DFT results

| Crystal | Symmetry | Functional | Remark | Result |
|---|---|---|---|---|
| cubic Mn₄SnN₄ | P4̄3m | DFT (PBEsol) | doubtful | cell volume 112.1 Å³; number of atoms in the cell 9 |
| rhombohedral ZnMn(CO₃)₂ | R3̄ | r2SCAN+U | - | cell volume (hexagonal axes) 294.9 Å³; number of atoms in the cell 30 |
| orthorhombic LaInCaTe₃ | Cmcm | DFT (PBEsol) | - | cell volume (Z = 4) 867.5 Å³ |
| hexagonal Hf₉Mo₃CrAs | P6₃/mmc | DFT (PBE) | - | cell volume 555.8 Å³; number of formula units Z 2 |
| rhombohedral MgZn₆S₆Se | R3m | PET-OMat-S (machine-learned potential) | - | cell volume (hexagonal axes) 885.0 Å³; number of formula units Z 3; volume per atom 21.07 Å³ |
| orthorhombic Mg₄Te₃S | Amm2 | MACE-MPA-0 (machine-learned potential) | - | cell volume 520.5 Å³; number of formula units Z 2 |
| BaCoO2 | P4/nmm | DFT (PBEsol) | not the ground state | cell volume 114.2 Å³; number of atoms in the cell 8; volume per atom 14.27 Å³ |
| trigonal NaAl₃V₂O₉ | P3̄ | DFT (r2SCAN) | - | cell volume 289.5 Å³; number of formula units Z 2 |
| Nb3NiSi2 | Pmc21 | DFT (r2SCAN) | - | cell volume (12 atoms) 181.3 Å³ |
| orthorhombic Nd₂BiO₂ | Cmce | r2SCAN+rVV10 | - | cell volume (Z = 8) 891.2 Å³ |
| monoclinic LaCuTeS | P2₁/c | r2SCAN+rVV10 | - | cell volume 373.0 Å³; number of atoms in the cell 16 |
| tetragonal Ba₄PbBi₂ | I4̄2d | DFT (r2SCAN) | - | cell volume (28 atoms) 1231 Å³; volume per atom 43.98 Å³ |
| orthorhombic GeSi₂N₄ | Imma | MACE-MPA-0+D3(BJ) (machine-learned potential) | - | cell volume (Z = 4) 247.0 Å³ |
| trigonal BiAsPI | P3m1 | DFT (PBEsol) | - | cell volume (Z = 3) 313.9 Å³ |
| tetragonal LaTa₈N | I4/mmm | DFT (r2SCAN) | - | cell volume (20 atoms) 366.0 Å³ |
| In5GaP5Sb | P3m1 | DFT (r2SCAN) | - | cell volume 315.4 Å³; number of formula units Z 1; volume per atom 26.28 Å³ |
| rhombohedral Ru₅Al₂ | R3̄m | DFT (PBEsol) | - | cell volume (hexagonal axes, 21 atoms) 286.3 Å³; volume per atom 13.63 Å³ |
| Tl4As2S5 | Cm | r2SCAN+rVV10 | - | cell volume 592.9 Å³; number of atoms in the cell 22 |
| tetragonal Rb₂PdI₄ | P4/mmm | r2SCAN+rVV10 | - | cell volume (Z = 1) 307.7 Å³ |
| Rb2GeCl6 | Fm-3m | r2SCAN+rVV10 | - | cell volume (Z = 4) 947.5 Å³; volume per atom 26.32 Å³ |
| cubic KCrH₃ | Pm3̄m | PET-OMat-S (machine-learned potential) | - | cell volume 59.23 Å³; number of atoms in the cell 5 |
| tetragonal Mo₃Ru₄Ti | I4/mmm | hybrid DFT (HSE06) | - | cell volume 232.1 Å³; number of formula units Z 2 |
| hexagonal LaNiSb | P6̄m2 | DFT (r2SCAN) | - | cell volume 71.67 Å³; number of atoms in the cell 3; volume per atom 23.89 Å³ |
| trigonal Hg₂Pb₄SeTe₅ | P3m1 | PET-OMAD-S+D3(BJ) (machine-learned potential) | - | cell volume 465.7 Å³; number of atoms in the cell 12; volume per atom 38.81 Å³ |
| monoclinic Cu₂TiSe₃ | C2/m | DFT (r2SCAN) | - | cell volume (Z = 4) 469.0 Å³ |
| rhombohedral GaIn₂AlO₆ | R3 | SevenNet-l3i5 (machine-learned potential) | - | cell volume (hexagonal axes) 336.4 Å³; number of formula units Z 3; volume per atom 11.21 Å³ |
| rhombohedral LaY₃HfZr₃O₁₄ | R3̄m | SevenNet-0 (machine-learned potential) | - | cell volume (hexagonal axes, Z = 3) 908.2 Å³ |
| orthorhombic Nb₅Zn | Cmmm | hybrid DFT (HSE06) | - | cell volume (Z = 2) 207.1 Å³ |
| zinc-blende aluminum phosphide | F4̄3m | GFN1-xTB (tight binding) | - | cell volume (8 atoms) 172.0 Å³; volume per atom 21.50 Å³ |
| orthorhombic BaCu₂In₅ | Immm | DFT (r2SCAN) | - | cell volume (16 atoms) 379.7 Å³ |
| cubic AgCu₂Al | F4̄3m | EAM (force field) | - | cell volume 232.9 Å³; number of atoms in the cell 16 |
| tetragonal SnAu₂GeP₄ | I4̄2m | DFT (r2SCAN) | - | cell volume 350.4 Å³; number of formula units Z 2; volume per atom 21.90 Å³ |